Simulation summary

We ran DFT-r2SCAN on the (312) face of V-phase Ni4Si7Ti4 (no spin) and found that its specific surface energy is 1.92 J/m2.

When barium silver gallium nitride (Ba2AgGaN) (P21/m, no. 11) is calculated with r²SCAN+rVV10, the density of states at the Fermi level is 0.42 per eV per atom.

We ran DFT-r2SCAN on calcium aluminum sulfide (CaAl2S4) (Cccm, no. 66) (at 300 K) and found that its lattice thermal conductivity κ_L in the a direction is 6.2 W/(m K), its κ_lat (b axis) is 2.0 W/(m K) and its lattice thermal conductivity along [001] is 1.8 W/(m K).

We ran DFT-r2SCAN on intermetallic La2Au3Ga4Al (P-4m2, no. 115) and found that its orbital-resolved DOS at E_F for La 5d (eV⁻¹ per La atom) is 0.63, its orbital-resolved DOS at E_F for La 4f (eV⁻¹ per La atom) is 0.096, its orbital-resolved DOS at E_F for Au 5d (eV⁻¹ per Au atom) is 0.087, its orbital-resolved DOS at E_F for Ga 4s (eV⁻¹ per Ga atom) is 0.036, its orbital-resolved DOS at E_F for Ga 4p (eV⁻¹ per Ga atom) is 0.31 and its orbital-resolved DOS at E_F for Al 3p (eV⁻¹ per Al atom) is 0.16.

When CLa2O5 (C2/c, no. 15) (at 300 K) is calculated with DFT-r2SCAN, the median speed of heat-carrying phonons is 2.9 km/s.

When intermetallic Sc6MnZn5 (Immm, no. 71) is calculated with DFT-r2SCAN, the elastic stiffness constant C44 is 69.6 GPa, the elastic stiffness constant C55 is 21.8 GPa and the elastic stiffness constant C66 is 71.1 GPa.

We ran r²SCAN with hybrid band edges on the a-Ti0.9Sn0.1O2/GaN interface (remark: a learned potential made the glass) and found that its hole tunneling barrier is 1.023 eV.

We ran rVV10 on hexagonal GaTe (-2.4% uniaxial strain along [1-100]) and found that its lowest ω_opt(Γ) (< 0 if imaginary) is 16.17 1/cm.

When hafnium titanium oxide (Hf2Ti2O) (P4/mmm, no. 123) (-1% uniaxial strain along [110]) is calculated with DFT-r2SCAN, the DOS near E_F (about ±0.2 eV) is 0.732 states/eV per atom, the energy relative to the unstrained structure is 1.239 meV atom⁻¹ and the uniaxial stress (+ tensile, − compressive) is -2.335 GPa.

When Sr2Mn3Bi2O2 (I4/mmm) is calculated with DFT-r2SCAN, the bulk/shear modulus ratio is 1.53, the compressional wave velocity is 3.86 km/s, the shear wave velocity is 2.28 km/s, the mean sound velocity v_m is 2.53 km/s, the characteristic Debye temperature Θ is 274 K and the lower limit of lattice thermal conductivity is 0.62 W/(m K).

We ran DFT-PBEsol on intermetallic ScHfRuCu (F-43m, no. 216) and found that its atomic volume is 16.4 Å³/atom.

When bismuth copper oxide (BiCuO2) (P21/m, no. 11) (at 300 K) is calculated with r²SCAN+rVV10, the a-axis lattice thermal conductivity of a single 100 nm grain is 3.5 W/(m K), the lattice thermal conductivity along the b axis within a single 100 nm grain is 4.7 W/(m K) and the κ_L along c in a single 100 nm grain is 2.6 W/(m K).